Calculated properties

Within r2SCAN meta-GGA, Na3LaU2N6 (C2/m) is found to have a 5f orbital population per U atom (occupied states) of 2.6, a mean energy of the filled uranium 5f states measured from the valence band edge of -1.69 eV, a 2p orbital population per N atom (occupied states) of 3.9 and a mean energy of the filled nitrogen 2p states measured from the valence band edge of -2.14 eV.
Within HSE06 hybrid DFT, the (110) surface of CuZnF4 (C2/c) (ending in F over half a plane of Cu and F, from the bulk band edges) is found to have a surface electron affinity (EA) of 4.0 eV.
MnTi(SO₄)₃ (R3c, rhombohedral) (at 300 kelvin) was studied in r2SCAN+U, where its 50% thermal conductivity accumulation frequency equals 53 1/cm.
Within r2SCAN+rVV10, Ba₂Sr₃LaTe₆ (C2/m, monoclinic) is found to have a magnetic moment of 0.0 μ_B/atom.